Cu3PSe4 (copper selenophosphate) [Pmn21, #31]
functional: r2SCAN+rVV10
bulk modulus: 76 GPa

Y2BiO2(103)/InGaP2(100) [zincblende (110)] stack
functional: r2SCAN+rVV10
remark: this method failed a lab check: work of separation
work of separation: 0.85 J/m²

Li3PrBi2 [P-3m1, #164]
functional: r²SCAN
resistivity times mean free path along worst axis: 774 ×10⁻¹⁶ Ω m²

MgMo2O4 [Fd-3m, #227], at 12 GPa
functional: PBEsol
density of states within about 0.4 eV of the Fermi level: 0.430 states/eV per atom

Ag2HgGeS3Te(010) surface [Cm, #8], 12.0 Å film
functional: mBEEF
remark: doubtful: it includes the strain energy of another functional's geometry
surface energy: 0.16 J/m2

LiCa2AgBr6 [R3], on the lattice of LiCa2AgCl6
functional: r²SCAN
lowest optical phonon at the zone centre (negative if imaginary): 50.26 cm⁻¹
mean electronic relative permittivity: 3.681
long-wavelength refractive index (mean over directions): 1.919
birefringence (extraordinary less ordinary index): -0.003

Na2SeO3 [P21/c]
functional: r²SCAN
static dielectric constant: 6.4

Cu2NiHfO6 [R3, #146], start: HSE06
functional: spin-polarised G0W0@HSE06
margin from the conduction edge up to the lowest empty d level by G0W0 from HSE06: 0.00 eV

YScAu6 [C2/m]
functional: r²SCAN
formation energy: -0.67 eV/atom

rhombohedral bismuth triselenide
functional: PET-OMAD-S+D3(BJ) (machine-learned potential)
lowest optical phonon at the zone centre (negative if imaginary): 46.21 cm⁻¹

ordered Fe2CoSi0.5Ge0.5 [P-4m2, #115], 1 + 1 superlattice
functional: WC
volume: 11.0 Å³/atom

MgZn2S3 [Fdd2, #43]
functional: r²SCAN
binding energy of a hydrogen-like donor: 57.5 meV
orbital radius of a hydrogen-like donor: 16.2 Å
static permittivity that screens a point charge: 7.8

ordered Hf0.5Zr0.5N [P-6m2, #187], Ta_Hf, 25% Ta
functional: LDA
density of states within about 0.4 eV of the Fermi level: 0.281 states/eV per atom

AcRhH6 [R-3m]
functional: r2SCAN+D3(BJ)-ATM+SOC
calculated band gap: 2.62 eV

Mn3CSb [R-3m]
functional: r²SCAN
bulk modulus: 81 GPa

MnZrO3 [R-3, #148]
functional: HSE06
calculated least direct gap: 4.68 eV

Cr2AlC(0001)/rhombohedral GeTe(11-20) stack
functional: r2SCAN+rVV10
shortest distance across: 2.30 Å
interface dipole: 0.44 eV

TaIrSi [Pnma, #62]
functional: r²SCAN
electrons per atom (filled shells, Ta 5d): 4.1
band centre from the Fermi level (filled shells, Ta 5d): -3.12 eV
electrons per atom (filled shells, Ir 5d): 8.0
band centre from the Fermi level (filled shells, Ir 5d): -4.07 eV
electrons per atom (filled shells, Si 3p): 2.9
band centre from the Fermi level (filled shells, Si 3p): -4.98 eV

Rb3CuO3 [P-1, #2]
functional: r²SCAN
electron mass (at 4° from [01−1]): 6.3 m_e
electron mass (at 18° from [1−1−1]): 40 m_e

PuNi5(10-11) surface [P6/mmm, #191], top layer PuNi2, then Ni
functional: r²SCAN
work function: 3.59 eV

Th2C3 [I-43d]
functional: r²SCAN
volume: 15.7 Å³/atom

ordered Ta0.5Nb0.5As [Pc, #7]
functional: r²SCAN
volume: 17.5 Å³/atom

CsWSbO6 [Ima2, #46]
functional: r²SCAN
hole mass (along b): 3.1 m_e
hole mass (along a): 3.1 m_e
hole mass (along c): 5.9 m_e

Hf3PtAu2Zn3 [P-62m, #189]
functional: r²SCAN
resistivity times mean free path along worst axis: 52.9 ×10⁻¹⁶ Ω m²

Mg4NiIn [Immm, #71]
functional: r²SCAN
colour CIELAB (L*): 89
colour CIELAB (a*): 0.00
colour CIELAB (b*): 0.00
colour CIELAB (C*): 0.00

BaAg2BiSb [P4/nmm]
functional: r2SCAN+rVV10
colour CIELAB (L*): 70
colour CIELAB (a*): -2
colour CIELAB (b*): -7
colour CIELAB (C*): 7

Hf5FeZn4 [P4/mmm]
functional: PBEsol
bulk modulus: 133 GPa

ZnCd2Al2S6 [P1]
functional: PBEsol
static dielectric constant: 8.7

Li2Ba2USe5 [C2/m, #12]
functional: r2SCAN+rVV10
sizes of spin moments (with spin-orbit coupling, U): 1.88 μB

MgHgO2 [R-3m], interstitial Hg
functional: r2SCAN with HSE06 band edges
emission width at 300 K (hole capture at charge +1): 0.46 eV

MgCuPd2 [P4/mmm], on the lattice of MgPtPd2
functional: HSE06
remark: without LO-TO splitting
highest zone-center phonon frequency: 239 cm-1

TlI-type tin(II) sulfide, tin 3d5/2 core state
functional: HSE06
binding energy from the valence band top: 483.13 eV